| Crystal | Space group | Case | Functional | Acceptor ionization energy [eV] | Distance of the deepest charge transition level from the closer band edge [eV] |
|---|---|---|---|---|---|
| KSc(CO3)2 | R-3, no. 148 | substitutional B impurity at the C site (BC) | r2SCAN, against HSE06's band edges | 2.11 | 2.11 |